First-principles data

Task: estimate the r²SCAN+rVV10 result for BaSb2F8(1 1 -1) surface (C2/m) (top layer F, then 2 F, from the bulk band edges).
Answer: surface electron affinity 2.30 eV

Q: What does r²SCAN give for BaGeSi (P-6m2)?
A: The density of states within about 0.2 eV of the Fermi level is 0.556 states/eV per atom, the Drude plasma energy (mean over directions) is 4.471 eV, the Drude plasma energy (in the basal plane) is 5.119 eV, the Drude plasma energy (along c) is 2.750 eV, the resistivity times mean free path, ρλ (mean over directions) is 15.98 10⁻¹⁶ Ω m² and the resistivity times mean free path, ρλ (in the basal plane) is 12.49 10⁻¹⁶ Ω m².